{"compound": "alpha-titanium", "experiment": "Sommerfeld coefficient 3.3 mJ/(mol K²) (normal state)", "method": "r2SCAN with the coupling to phonons", "Sommerfeld coefficient γ (r2SCAN, SOC-corrected where applicable) [mJ/(mol K²)]": 2.86}